Calculated properties

| Compound | Symmetry | Method | 50 K vibrational entropy [J/(mol K)] | 100 K vibrational entropy [J/(mol K)] | 200 K vibrational entropy [J/(mol K)] | 298 K vibrational entropy [J/(mol K)] | 600 K vibrational entropy [J/(mol K)] | 1000 K vibrational entropy [J/(mol K)] |
|---|---|---|---|---|---|---|---|---|
| Ca(H2SO4)2(HSO4)2 | P-1 | r2SCAN+rVV10 | 68 | 159 | 310 | 437 | 740 | 1021 |